compound & symmetry & system & method & remark & result & experiment \\
\hline
Sr$_5$SSe$_4$ & I4/mmm & neutral Se monovacancy (VSe) (site 2 of 2), 30-site supercell & N12 & - & net spin moment of the cell 0.000 μB; largest spin moment on one atom 0.000 μB & - \\
A15 Nb$_3$Au(100)/orthorhombic Zr$_3$AlN(021) junction & - & - & r²SCAN+rVV10 & - & work of separation 3.94 J/m²; shortest distance across 2.50 Å; contact potential 0.521 eV & - \\
Sr-Pt-In compound Sr$_3$Pt$_2$In$_2$ & Pbcm & - & r2SCAN & - & states at Fermi level with spin-orbit coupling 0.41 per eV per atom & - \\
Mg-In-Ga compound Mg$_{11}$In$_9$Ga$_4$ & Cmmm & - & r2SCAN & - & calculated band gap 0.00 eV & - \\
CaY2O4 & Fd-3m & - & PBEsol & - & shear modulus (Hill average) 48.46 GPa; Young's modulus (Hill average) 128.2 GPa; elastic constant C11 165.8 GPa; elastic constant C12 97.45 GPa; elastic constant C44 61.22 GPa & - \\
AgNpO2(SeO3) & P21/c & - & r²SCAN+U & - & sizes of spin moments (with spin-orbit coupling, Np) 1.52 μB & - \\
TiPd9Al2 & P4/mmm & - & r2SCAN & - & elastic constant (C11) 236 GPa; elastic constant (C12) 157 GPa; elastic constant (C13) 164 GPa; elastic constant (C33) 228 GPa; elastic constant (C44) 102 GPa; elastic constant (C66) 98.5 GPa & - \\
Cu$_2$Zr$_2$GeSi & Cmcm & - & r2SCAN & - & mean energy of a set of vacancies 2.40 eV & - \\
CdHgO$_2$ (cadmium mercury oxide) & R-3m & (11-20)-oriented surface, film thickness 7.0 Å & LDA & - & surface energy 0.78 J/m² & - \\
NaInBr$_4$ (sodium indium bromide) & P2$_1$2$_1$2$_1$ & - & r²SCAN+rVV10 & - & vibrational free energy (50 K) 17 meV/atom; vibrational free energy (100 K) 8 meV/atom; vibrational free energy (200 K) -24 meV/atom; vibrational free energy (298 K) -68 meV/atom; vibrational free energy (600 K) -247 meV/atom; vibrational free energy (1000 K) -544 meV/atom & - \\
YZnF$_5$ (yttrium zinc fluoride) & C2/c & - & r2SCAN & - & mean phonon frequency (Y) 199 cm-1; mean phonon frequency (Zn) 199 cm-1; mean phonon frequency (F) 269 cm-1 & - \\
hexagonal Nb$_3$Se$_4$(10-10)/orthorhombic Pd$_2$B(010) junction & - & - & r²SCAN+rVV10 & - & work of separation 1.46 J/m²; shortest distance across 2.45 Å; contact potential -1.03 eV & - \\
Sc$_2$InSe$_4$ (scandium indium selenide) & Cmcm & - & r2SCAN & - & states at the Fermi level per eV per atom of its element (Sc 3d) 0.31; states at the Fermi level per eV per atom of its element (In 5s) 0.69; states at the Fermi level per eV per atom of its element (In 5p) 0.047; states at the Fermi level per eV per atom of its element (Se 4p) 0.14 & - \\
ZrRu deposited on GaN(0001) & - & - & r²SCAN with HSE06 band edges & this method failed its lab check & electron barrier 0.20 eV; hole barrier 2.95 eV & - \\
NaSr3PdO6 & R-3c & - & r2SCAN & - & calculated whole band gap of the insulating spin 2.45 eV & - \\
Ti-Mo-Al compound TiMoAl$_6$ & P4/mmm & - & PBEsol & - & volume 15.1 Å³ per atom & - \\
FeNi$_6$Ge (iron nickel germanide) & P4/mmm & Co substituting for Fe (CoFe), on 1 of 4 sublattice sites & PET-OMat-S (machine-learned potential) & - & substitution energy 0.52 eV & - \\
Mg$_3$[BPO$_4$(OH)$_3$]$_2$·6H$_2$O & P-1 & - & r²SCAN+rVV10 shifted to the HSE06 gap & - & refractive index at 589 nm (at 43° from b) 1.53; refractive index at 589 nm (at 19° from c) 1.55; refractive index at 589 nm (at 52° from b) 1.55 & - \\
Zr3PdNi3As4 & Pm & neutral Pd-on-Ni antisite (11-fold site), 33-atom cell, from the pure elements & r2SCAN & - & formation energy -0.11 eV & - \\
MnB4 & Immm & (001) surface, ending in 2 B over Mn & r2SCAN & - & surface energy 4.20 J/m² & - \\
strontium magnesium molybdenum oxide & I4/m & hole transport & r²SCAN with spin–orbit coupling & - & highest power factor over relaxation time (300 K) 30 ×10¹⁰ W/(m K² s); highest power factor over relaxation time (600 K) 54 ×10¹⁰ W/(m K² s); highest power factor over relaxation time (900 K) 64 ×10¹⁰ W/(m K² s) & - \\
Mg$_2$NiO$_3$ (magnesium nickel oxide) & Immm & - & r²SCAN+U shifted to the HSE06 gap & - & onset of direct absorption at 1 per μm 5.43 eV; calculated onset above band gap 0.18 eV; onset of direct absorption at 10 per μm 5.55 eV; direct absorption at 589 nm 0.00 per μm; efficiency of an ideal solar cell 0.5 μm thick by direct absorption 0.0 % & - \\
MoRuCoSi$_3$ (molybdenum ruthenium cobalt silicide) & R3m & vanadium substituting for Mo (4-fold site), on 1 of 6 sublattice sites & r2SCAN & - & lattice constant a 3.870 Å; lattice constant c 39.90 Å; mean distance from the doped site to its 4 nearest neighbours 2.366 Å; change in volume per atom -0.697 % & - \\
protactinium(V) chloride & C2/c & - & r²SCAN+rVV10 & - & energy above hull 0.0 meV/atom; cohesive energy 4.40 eV/atom; density 3.78 g/cm³; formation energy with spin-orbit coupling -2.170 eV/atom & density 3.74 g/cm³ (monoclinic), formation enthalpy -1145 kJ/mol (single crystal, 298 K) \\